r2SCAN gives orthorhombic IrGa2 (space group Cmcm, orthorhombic) a magnetic moment of 0.00 μB/formula unit.